Computed values

formula  space group  case  method  remark  result  experimental value
La2Sn2O7  Fd-3m, #227  -  r2SCAN, harmonic, at constant volume  -  isochoric heat capacity at 298 K from r2SCAN harmonic lattice dynamics 219 J/(mol K)  -
Bi2Te  I4_1/amd, #141  -  r2SCAN+rVV10  -  hull distance 101 meV atom⁻¹; cohesive energy of the solid 2.59 eV atom⁻¹; Fermi-level density of states 0.29 per eV per atom; unenhanced Sommerfeld coefficient γ 2.07 mJ/(mol K²); density 8.69 g/cm³; formation energy E_f calculated with spin–orbit coupling (SOC) -0.017 eV atom⁻¹  -
amorphous Zr51Si29N20  -  -  r2SCAN meta-GGA  a learned potential made the glass  lattice vibrational entropy at room temperature 3.09 k_B per atom; zero-point vibrational energy (ZPVE) 47.7 meV atom⁻¹  -
Ni2PtS4  Imma, #74  -  r2SCAN meta-GGA  -  hull distance 17 meV atom⁻¹; cohesive energy of the solid 4.30 eV atom⁻¹; Fermi-level density of states 0.34 per eV per atom; unenhanced Sommerfeld coefficient γ 5.60 mJ/(mol K²); density 6.47 g/cm³; formation energy E_f calculated with spin–orbit coupling (SOC) -0.474 eV atom⁻¹  -
Ca2LaYS4  P2/m  -  r2SCAN meta-GGA  -  hull distance 52 meV atom⁻¹; cohesive energy of the solid 5.36 eV atom⁻¹; Fermi-level density of states 0.37 per eV per atom; unenhanced Sommerfeld coefficient γ 7.04 mJ/(mol K²); density 3.92 g/cm³  -
MgCr3Pd12  P4/mmm  -  r2SCAN meta-GGA  -  hull distance 0.0 meV atom⁻¹; cohesive energy of the solid 4.07 eV atom⁻¹; Fermi-level density of states 1.21 per eV per atom; unenhanced Sommerfeld coefficient γ 45.8 mJ/(mol K²); density 10.18 g/cm³  -
FeB  P-6m2, #187  (11-20)-plane biaxial strain: +1.5%  PBEsol+DMFT  -  electronic specific-heat coefficient γ 2.812 mJ/(mol K²)  unstrained FeB (Pnma): Sommerfeld coefficient 10.33 mJ/(mol K²)
CrSnMoO6  P42nm  -  r2SCAN+U  -  Cv (T = 50 K) 13.5 J/(mol K); Cv (T = 100 K) 52.2 J/(mol K); Cv (T = 200 K) 122.4 J/(mol K); Cv (T = 298 K) 162.9 J/(mol K); Cv (T = 600 K) 205.2 J/(mol K); Cv (T = 1000 K) 216.9 J/(mol K)  -